First-principles data

[r²SCAN] Mg2CdS3 (space group Cmc21): unit cell volume (Z = 4) = 564.7 Å³, volume per atom = 23.53 Å³
[r2SCAN+D3(BJ)+SOC] monoclinic BaTiP2 (barium titanium phosphide) (space group C2/m, monoclinic): unit cell volume = 178.9 Å³, number of atoms in the cell = 8, volume per atom = 22.36 Å³